{"compound": "Ni9Ge2Sb", "space_group": "P4/mmm", "method": "r2SCAN", "modulus of rigidity [GPa]": 92.1, "E [GPa]": 240, "negative ratio of transverse to axial strain": 0.30, "calculated density [g cm⁻³]": 9.54, "B [GPa]": 205, "universal anisotropic index": 0.14}
{"compound": "Mn5Sr5O13", "space_group": "P4/m", "method": "r2SCAN+U", "modulus of rigidity [GPa]": 86.5, "E [GPa]": 213, "negative ratio of transverse to axial strain": 0.23, "calculated density [g cm⁻³]": 5.40, "B [GPa]": 133, "universal anisotropic index": 0.14}
{"compound": "FeLi3K2O4", "space_group": "P21/c", "method": "r2SCAN+U", "modulus of rigidity [GPa]": 37.2, "E [GPa]": 93.2, "negative ratio of transverse to axial strain": 0.25, "calculated density [g cm⁻³]": 2.93, "B [GPa]": 62.4, "universal anisotropic index": 0.20}
{"compound": "ScMgNaCl6", "space_group": "P-31c", "method": "r2SCAN+rVV10", "modulus of rigidity [GPa]": 14.2, "E [GPa]": 36.4, "negative ratio of transverse to axial strain": 0.28, "calculated density [g cm⁻³]": 2.38, "B [GPa]": 26.6, "universal anisotropic index": 0.54}
{"compound": "AlCrV", "space_group": "P3m1", "method": "r2SCAN", "modulus of rigidity [GPa]": 76, "E [GPa]": 185}
{"compound": "Pd2SrSi", "space_group": "Pmmn", "method": "r2SCAN", "modulus of rigidity [GPa]": 20.0, "E [GPa]": 54.8, "negative ratio of transverse to axial strain": 0.37, "calculated density [g cm⁻³]": 6.42, "B [GPa]": 68.9, "universal anisotropic index": 3.3}
{"compound": "double perovskite IrSm2NaO6", "method": "r2SCAN", "modulus of rigidity [GPa]": 57.7, "E [GPa]": 151, "negative ratio of transverse to axial strain": 0.31, "calculated density [g cm⁻³]": 8.06, "B [GPa]": 129, "universal anisotropic index": 0.20}
{"compound": "Sr3In4Al2", "space_group": "C2/m", "method": "r2SCAN", "modulus of rigidity [GPa]": 27.6, "E [GPa]": 67.2, "negative ratio of transverse to axial strain": 0.22, "calculated density [g cm⁻³]": 4.91, "B [GPa]": 38.0, "universal anisotropic index": 0.52}
{"compound": "Au2Sc", "space_group": "I4/mmm", "method": "r2SCAN", "modulus of rigidity [GPa]": 51.8, "E [GPa]": 137}
{"compound": "PbP7", "space_group": "P21/c", "method": "r2SCAN", "modulus of rigidity [GPa]": 23.2, "E [GPa]": 56.6, "negative ratio of transverse to axial strain": 0.22, "calculated density [g cm⁻³]": 3.91, "B [GPa]": 30.6, "universal anisotropic index": 1.6}
{"compound": "SnPdSe2", "space_group": "Pmn21", "method": "r2SCAN", "modulus of rigidity [GPa]": 30.6, "E [GPa]": 81.0, "negative ratio of transverse to axial strain": 0.32, "calculated density [g cm⁻³]": 7.21, "B [GPa]": 75.9, "universal anisotropic index": 0.62}
{"compound": "Co21Sc2B6", "space_group": "Fm-3m", "method": "r2SCAN", "modulus of rigidity [GPa]": 85}
{"compound": "BaK2O2", "space_group": "P-3m1", "method": "r2SCAN+rVV10", "modulus of rigidity [GPa]": 21, "E [GPa]": 54}
{"compound": "Hf3CBi2", "space_group": "Immm", "method": "r2SCAN+rVV10", "modulus of rigidity [GPa]": 35.9, "E [GPa]": 89.7, "negative ratio of transverse to axial strain": 0.25, "calculated density [g cm⁻³]": 11.9, "B [GPa]": 42.9, "universal anisotropic index": 3.0}
{"compound": "NiBiO4", "space_group": "I41md", "method": "r2SCAN+U", "modulus of rigidity [GPa]": 56.8, "E [GPa]": 151, "negative ratio of transverse to axial strain": 0.33, "calculated density [g cm⁻³]": 7.82, "B [GPa]": 138, "universal anisotropic index": 4.9}
{"compound": "AgCu2Pt9", "space_group": "P4/mmm", "method": "r2SCAN", "modulus of rigidity [GPa]": 71.2, "E [GPa]": 194, "negative ratio of transverse to axial strain": 0.36, "calculated density [g cm⁻³]": 18.6, "B [GPa]": 237, "universal anisotropic index": 0.57}
{"compound": "Al5Se8", "space_group": "F-43m", "method": "r2SCAN+rVV10", "modulus of rigidity [GPa]": 15, "E [GPa]": 41}
{"compound": "IrCa2Si", "space_group": "R3m", "method": "r2SCAN+rVV10", "modulus of rigidity [GPa]": 14.1, "E [GPa]": 37.9, "negative ratio of transverse to axial strain": 0.34, "calculated density [g cm⁻³]": 4.54, "B [GPa]": 34.3, "universal anisotropic index": 3.9}
{"compound": "BaCa2BiAs", "space_group": "P4mm", "method": "r2SCAN+rVV10", "modulus of rigidity [GPa]": 10.1, "E [GPa]": 27.0, "negative ratio of transverse to axial strain": 0.33, "calculated density [g cm⁻³]": 4.17, "B [GPa]": 25.7, "universal anisotropic index": 2.5}
{"compound": "Ga4Mg2Ca", "space_group": "C2/c", "method": "r2SCAN", "modulus of rigidity [GPa]": 30, "E [GPa]": 76}
{"compound": "AlZn2AgO4", "space_group": "I-42m", "method": "r2SCAN", "modulus of rigidity [GPa]": 33, "E [GPa]": 92}
{"compound": "Ga3IrSc3Si2", "space_group": "P-62m", "method": "r2SCAN", "modulus of rigidity [GPa]": 78.9, "E [GPa]": 194, "negative ratio of transverse to axial strain": 0.23, "calculated density [g cm⁻³]": 6.47, "B [GPa]": 119, "universal anisotropic index": 0.17}
{"compound": "ordered V5Ge1.5Si1.5", "space_group": "Fmm2", "method": "r2SCAN", "modulus of rigidity [GPa]": 123, "E [GPa]": 292, "negative ratio of transverse to axial strain": 0.19, "calculated density [g cm⁻³]": 6.31, "B [GPa]": 156, "universal anisotropic index": 0.13}
{"compound": "Al5Rh2", "space_group": "P63/mmc", "method": "r2SCAN", "modulus of rigidity [GPa]": 85.5, "E [GPa]": 214}
{"compound": "GaMn2Na2Te5", "space_group": "C2", "method": "r2SCAN", "modulus of rigidity [GPa]": 7, "E [GPa]": 18}
{"compound": "Hf2MoPt", "space_group": "P4/mmm", "method": "r2SCAN", "modulus of rigidity [GPa]": 66.4, "E [GPa]": 178, "negative ratio of transverse to axial strain": 0.34, "calculated density [g cm⁻³]": 14.9, "B [GPa]": 184, "universal anisotropic index": 0.17}
{"compound": "AuPd3La2Ge4", "space_group": "P-4m2", "method": "r2SCAN", "modulus of rigidity [GPa]": 41.7, "E [GPa]": 111, "negative ratio of transverse to axial strain": 0.34, "calculated density [g cm⁻³]": 9.10, "B [GPa]": 114, "universal anisotropic index": 0.51}
{"compound": "Ti4MoC4", "space_group": "I4/m", "method": "r2SCAN", "modulus of rigidity [GPa]": 154, "E [GPa]": 377, "negative ratio of transverse to axial strain": 0.23, "calculated density [g cm⁻³]": 5.54, "B [GPa]": 230, "universal anisotropic index": 0.16}
{"compound": "Mg9ScN2", "space_group": "R3m", "method": "r2SCAN", "modulus of rigidity [GPa]": 35, "E [GPa]": 87}
{"compound": "Ti4Au2N3", "space_group": "P-3m1", "method": "PBEsol", "modulus of rigidity [GPa]": 97, "E [GPa]": 253}
{"compound": "Au3LaCa2", "space_group": "Cmmm", "method": "r2SCAN", "modulus of rigidity [GPa]": 24.2, "E [GPa]": 64.3, "negative ratio of transverse to axial strain": 0.33, "calculated density [g cm⁻³]": 9.10, "B [GPa]": 61.3, "universal anisotropic index": 0.05}
{"compound": "InAgGeO4", "space_group": "I-4", "method": "r2SCAN", "modulus of rigidity [GPa]": 12.9, "E [GPa]": 36.2, "negative ratio of transverse to axial strain": 0.40, "calculated density [g cm⁻³]": 5.20, "B [GPa]": 56.8, "universal anisotropic index": 1.2}